{"formula": "trigonal Ti3NbAl2C2", "sg": "P3m1", "xc": "r2SCAN meta-GGA", "energy above the convex hull [meV per atom]": 7, "cohesion energy [eV/atom]": 6.12, "total density of states (TDOS) at EF [per eV per atom]": 0.33, "Sommerfeld parameter γ from the bare DOS at EF [mJ/(mol K²)]": 6.16, "density [g/cm3]": 4.66}
{"formula": "tetragonal MgAu6", "sg": "P4/mmm", "xc": "r2SCAN meta-GGA", "energy above the convex hull [meV per atom]": 65, "cohesion energy [eV/atom]": 3.35, "total density of states (TDOS) at EF [per eV per atom]": 0.28, "Sommerfeld parameter γ from the bare DOS at EF [mJ/(mol K²)]": 4.55, "density [g/cm3]": 15.25, "formation energy with SOC [eV/atom]": -0.178}
{"formula": "tetragonal BaRu6O12", "sg": "P4/n", "xc": "r2SCAN meta-GGA", "heat capacity Cv at 50 K [J/(mol K)]": 48, "heat capacity Cv at 100 K [J/(mol K)]": 127, "heat capacity Cv at 200 K [J/(mol K)]": 270, "heat capacity Cv at 298 K [J/(mol K)]": 353, "heat capacity Cv at 600 K [J/(mol K)]": 437, "heat capacity Cv at 1000 K [J/(mol K)]": 460}
{"formula": "monoclinic CuNiF4", "sg": "P21/c", "xc": "r2SCAN+U", "heat capacity Cv at 50 K [J/(mol K)]": 19.8, "heat capacity Cv at 100 K [J/(mol K)]": 58.8, "heat capacity Cv at 200 K [J/(mol K)]": 106.8, "heat capacity Cv at 298 K [J/(mol K)]": 126.6, "heat capacity Cv at 600 K [J/(mol K)]": 142.8, "heat capacity Cv at 1000 K [J/(mol K)]": 147.0}